{"formula": "GaN", "case": "fluorine–scandium defect pair (F_i–Sc_Ga)", "xc": "r2SCAN meta-GGA", "remark": "Sc_Ga–F_i can rearrange into a lower defect; F_i can rearrange into a lower defect", "binding energy E_b for Sc_Ga[0] + F_i[-1] → (Sc_Ga–F_i)[-1] (positive if bound) [eV]": 0.72}
{"formula": "Y2RuAl", "sg": "P4/mmm", "xc": "PBEsol+DMFT", "maximum PM-phase persistent d-shell moment [Bohr magnetons]": 0.068, "largest instantaneous d-shell magnetic moment [Bohr magnetons]": 1.462, "quasiparticle mass renormalization": 1.042}
{"formula": "β-Ga2O3", "sg": "C2/m", "case": "Al on Ga's site next to C on O's site", "xc": "HSE06 hybrid DFT", "metastable charge-state transition level (+1/0) referenced to the VBM [eV]": 2.22, "metastable donor ionization energy (+1/0) [eV]": 1.96}
{"formula": "C16H14MnN8", "sg": "P2_1/c", "xc": "r²SCAN+rVV10", "H 1s electron count per atom (filled states)": 0.6, "barycentre of the filled part of the H 1s band referenced to the valence band edge E_v [eV]": -6.42}
{"formula": "CaAgAu2Ga2", "sg": "P-3m1", "xc": "r2SCAN meta-GGA", "width of the photon-energy range with hyperbolic dispersion [eV]": 0.00, "average imaginary part of the interband relative permittivity (800–2500 nm)": 23}
{"formula": "Si0.58La0.24Al0.18O1.79 glass", "xc": "a learned potential", "volumetric mass density [g/cm3]": 3.378, "number density of atoms [atoms/nm³]": 68.326, "average cation coordination": 4.740}
{"formula": "Hf2FeZn", "sg": "P4/mmm", "xc": "r2SCAN meta-GGA", "cell volume per atom [A^3/atom]": 16.9}
{"formula": "CsPd2F5", "sg": "Imma", "xc": "r²SCAN and HSE06", "strongest infrared line wavenumber [cm-1]": 506, "IR intensity of the most intense mode [km/mol]": 508, "ΣI_IR [km/mol]": 1609, "highest polar LO phonon frequency [cm-1]": 570}